K3PrS3 [R3c]
functional: r²SCAN
unit cell volume (hexagonal axes): 1173 Å³
number of atoms in the cell: 42
volume per atom: 27.92 Å³

Y6MnBi2 [P-62m]
functional: r²SCAN
unit cell volume: 263.3 Å³
number of formula units Z: 1

froodite (Bi₂Pd)
functional: r²SCAN
unit cell volume (12 atoms): 308.0 Å³
volume per atom: 25.67 Å³

elpasolite LaNaCs₂F₆ [Fm3̄m, cubic]
functional: r²SCAN
unit cell volume: 791.6 Å³
number of atoms in the cell: 40
volume per atom: 19.79 Å³

SrS2O [Aea2]
functional: SevenNet-0 (machine-learned potential)
unit cell volume: 380.9 Å³
number of atoms in the cell: 16

D019 Ti3Ga [P63/mmc]
functional: r2SCAN+rVV10
unit cell volume: 128.1 Å³
number of formula units Z: 2

VOF₃ [Pca2₁, orthorhombic]
functional: r2SCAN+rVV10
unit cell volume: 278.8 Å³
number of formula units Z: 4

Cd2Mn3O8 [C2/m]
functional: r²SCAN
unit cell volume: 291.5 Å³
number of formula units Z: 2